Computed values

When rhombohedral NbTaC2 in R-3m is calculated with r2SCAN, the unit-cell volume (hexagonal axes) is 134.2 Å³ and the number of formula units Z is 3.
When monoclinic Cd4S3Te in Cm is calculated with PBEsol, the unit-cell volume (16 atoms) is 427.5 Å³ and the volume per atom is 26.72 Å³.
When tetragonal TiHfCN in P4mm is calculated with HSE06, the unit-cell volume (Z = 2) is 87.68 Å³ and the volume per atom is 10.96 Å³.
When Zr5TiIr2 in P-4m2 is calculated with PET-OMat-S (machine-learned potential), the unit-cell volume is 154.0 Å³ and the number of formula units Z is 1.
We ran PET-OMat-S+D3(BJ) (machine-learned potential) on rhombohedral BiSbTe3 in R3m and found that its unit-cell volume (hexagonal axes) is 493.5 Å³ and its number of atoms in the cell is 15.
When Cu4Al in I4/m is calculated with PET-OMat-S (machine-learned potential), the unit-cell volume (Z = 2) is 122.4 Å³.
When hexagonal dipalladium silicide is calculated with LAK, the unit-cell volume (Z = 3) is 133.6 Å³.
We ran r2SCAN on MgV2Te4 in C2/m and found that its unit-cell volume is 363.0 Å³ and its number of formula units Z is 2.
We ran PBE on monoclinic InAl5 in C2/m and found that its unit-cell volume is 220.2 Å³ and its number of formula units Z is 2.
When Au7Ni in I4/mmm is calculated with PET-OMat-S (machine-learned potential), the unit-cell volume (Z = 2) is 272.8 Å³.
When Si7Ge in P-43m is calculated with r2SCAN, the unit-cell volume (8 atoms) is 164.2 Å³.
We ran r2SCAN on orthorhombic LiC in Immm and found that its unit-cell volume is 93.28 Å³ and its number of atoms in the cell is 8.
When β-sodium tetrahydroborate in P42/nmc is calculated with MACE-MPA-0 (machine-learned potential), the unit-cell volume is 115.4 Å³ and the number of atoms in the cell is 12.
When wurtzite InN in P63mc is calculated with PET-OMAD-S (machine-learned potential), the unit-cell volume is 62.12 Å³ and the number of atoms in the cell is 4.
We ran PET-MAD-S 1.6 (machine-learned potential) on orthorhombic HfV2Ta6C6 in Immm and found that its unit-cell volume (Z = 2) is 376.0 Å³ and its volume per atom is 12.53 Å³.
We ran r2SCAN on tetragonal lanthanum carbide and found that its unit-cell volume is 102.7 Å³, its number of atoms in the cell is 6 and its volume per atom is 17.11 Å³.
When cubic Nb3WCo8Al4 in Pm-3m is calculated with MACE-MPA-0 (machine-learned potential), the unit-cell volume is 206.0 Å³ and the number of formula units Z is 1.
We ran r2SCAN on orthorhombic SiN (silicon mononitride) in Pnnm and found that its unit-cell volume (Z = 4) is 99.61 Å³.
When cubic Cs2PdF6 in Fm-3m is calculated with vdW-DF, the unit-cell volume is 738.2 Å³ and the number of formula units Z is 4.
We ran CAM-B3LYP on rhombohedral InGa3N4 in R3m and found that its unit-cell volume (hexagonal axes, 24 atoms) is 296.0 Å³.
When tetragonal W3Mo3Pt2 in P-4m2 is calculated with SOGGA, the unit-cell volume is 121.2 Å³, the number of formula units Z is 1 and the volume per atom is 15.15 Å³.
We ran PBEsol on orthorhombic NiRu3Co4 in C222 and found that its unit-cell volume (Z = 2) is 183.0 Å³.
When monoclinic La8Se3S9 in Pm is calculated with PBEsol, the unit-cell volume (20 atoms) is 496.7 Å³.
We ran SevenNet-0 (machine-learned potential) on MoAlB3 in Cm and found that its unit-cell volume is 103.1 Å³ and its number of atoms in the cell is 10.